Simulation summary

With r2SCAN with HSE06 band edges, we obtain for Al on Hf's site in HfSiO4 in I41/amd a zero-phonon line for electron capture in charge state 0 of 5.90 eV, a lattice relaxation energy for electron capture by the 0 charge state of 1.19 eV, an average phonon energy ⟨ħω⟩ for electron trapping at a defect of charge 0 of 75 meV, a lower-bound Huang-Rhys factor for capture of an electron by the defect with charge 0 of 15.8, a classical ΔEb for nonradiative electron capture at charge 0 of 4.66 eV and a free-to-bound emission peak (radiative electron capture, initial q = 0) of 4.71 eV.

With r2SCAN meta-GGA, we obtain for Ni2CuAl3 in P4/mmm (remark: metallic, and in good metals electrons carry most of the heat) a Pugh's ductility index (B/G) of 2.11, a speed of longitudinal sound waves of 6.66 km s⁻¹, a transverse elastic wave velocity vt of 3.59 km s⁻¹, a mean acoustic wave velocity of 4.01 km s⁻¹, a Debye temp. of 520 K and a minimal lattice thermal conductivity (k_min) of 1.5 W/(m·K).

Calculations on Rb2SnO2 in P-1 with r2SCAN meta-GGA yield an optical dielectric constant calculated with r2SCAN of 3.47.

Calculations on amorphous Ge35As30Se35 with r2SCAN+rVV10 (remark: a learned potential made the glass) yield a density of 4.70 g cm⁻³.

Calculations on C4H8N2O2 in Pbca with r2SCAN+rVV10 yield an E_hull of 139 meV per atom, an E_coh per atom of 4.46 eV/atom and a density of 1.48 g cm⁻³.

Calculations on electrons in the conduction band of pyrite-type platinum diphosphide in Pa-3 with r2SCAN with spin–orbit coupling (remark: The undoped crystal's own electrons and holes change the coefficient by 10 μV/K or more up to 10¹⁸ per cm³ at 900 K, and the second set's often at heavier doping and lower temperature too. Those values hang on the gap, and on giving electrons and holes the same relaxation time. r2SCAN usually makes a gap too narrow. HSE06 gives these bands a gap of 1.69 eV) yield a peak relaxation-time-normalized power factor at 300 K of 24 ×10¹⁰ W/(m K² s), a peak relaxation-time-normalized power factor at 600 K of 64 ×10¹⁰ W/(m K² s) and a peak relaxation-time-normalized power factor at 900 K of 100 ×10¹⁰ W/(m K² s).

With r2SCAN+rVV10, we obtain for C10H8B2N4F4 in C2/m a single-crystal elastic constant C44 of 6.9 GPa, a single-crystal elastic constant C55 of 6.5 GPa, a single-crystal elastic constant C66 of 1.2 GPa, a single-crystal elastic constant C15 of -2.3 GPa, a single-crystal elastic constant C25 of -0.3 GPa and a single-crystal elastic constant C35 of -7.0 GPa.

With HSE06 hybrid DFT, we obtain for an arsenic dopant on a silicon site complexed with the oxygen interstitial in 4H-silicon carbide an E_bind (p-type limit, EF = Ev, energy released on pairing) of -0.30 eV, an E_bind (EF = Ev + Eg/2, energy released on pairing) of 0.07 eV, an E_bind (n-type limit, EF = Ec, energy released on pairing) of 0.72 eV and an E_bind (neutral defects, energy released on pairing) of 0.21 eV.

With r2SCAN+rVV10, we obtain for the Lu3Se2S2(101) surface in C2/m a surface energy γ of 0.76 J/m2.

Calculations on Sc3GeS2 in Immm with r2SCAN meta-GGA yield a Tc (μ* = 0.10) of 0.00 K and a Tc (μ* = 0.16) of 0.00 K.

With r2SCAN with spin–orbit coupling, we obtain for Ni2Pd6Pt in C2/m an orbital magnetic moment of nickel with spins along the b axis of 0.074 μ_B and an orbital magnetic moment of platinum with spins along the b axis of 0.130 μ_B.

Calculations on holes in Cu2CdGeTeS3 in Cm with HSE06 with spin–orbit coupling yield a Seebeck coefficient S at T = 300 K and doping concentration 1e+18 cm⁻³ of 501 μV/K, a Seebeck coefficient S at T = 300 K and doping concentration 1e+19 cm⁻³ of 311 μV/K, a Seebeck coefficient S at T = 300 K and doping concentration 1e+20 cm⁻³ of 166 μV/K and a Seebeck coefficient S at T = 300 K and doping concentration 1e+21 cm⁻³ of 60 μV/K.